DFT results

Within r2SCAN meta-GGA, WMo₂Ni₃Pd₃ (Ama2) is found to have a unit cell volume (36 atoms) of 486.4 Å³.
Within HSE06 hybrid DFT, TlNbWO₆ (Ima2) is found to have a unit cell volume of 567.7 Å³ and a number of formula units Z of 4.